Calculated properties

| Formula | Symmetry | Theory | Result |
|---|---|---|---|
| Ca-La-Ir compound Ca₃LaIr₈ | P3m1, #156 | r2SCAN | real part of the dielectric function at 633 nm -4.9; imaginary part of the dielectric function at 633 nm 29 |
| silver hexafluorotantalate | P4₂/mcm, #132 | r2SCAN | ab-plane effective electron mass 1.1 m0; electron effective mass along [001] 1.6 m0 |